DFT results

DFT-HSE06 gives InAlGa2As4 [Cm] a computed VBM–CBM gap of 1.26 eV.
DFT-HSE06 gives Ba2VF8 [C2/m] a computed VBM–CBM gap of 3.27 eV.